DFT-r2SCAN predicts that Al4Au3IrY2 (P-4m2) has a volume of the unit cell (10 atoms) of 188.9 Å³ and a volume per atom of 18.89 Å³. DFT-PBEsol gives AuH (P6_3mc) a volume of the unit cell of 46.00 Å³ and a number of formula units Z of 2. DFT-r2SCAN gives ZrV4Ru5 (P4/mmm) a volume of the unit cell of 142.1 Å³ and a number of formula units Z of 1. DFT-r2SCAN predicts that MoAlGe (Fdd2) has a volume of the unit cell of 358.3 Å³ and a number of atoms in the cell of 24.